Formula	Space group	Functional	Result
RuIr3Si8	C2/m	GGA-PBE	unit-cell volume 373.3 Å³; number of atoms in the cell 24
monoclinic Al4S4TeSe	Cm, monoclinic	rev-vdW-DF2	unit-cell volume 447.2 Å³; number of atoms in the cell 20
trigonal Al3Sc2BN6	P3m1, trigonal	MACE-MPA-0 (machine-learned potential)	unit-cell volume (Z = 1) 133.9 Å³
monoclinic TeSe	C2, monoclinic	LDA	unit-cell volume 330.0 Å³; number of atoms in the cell 12; volume per atom 27.50 Å³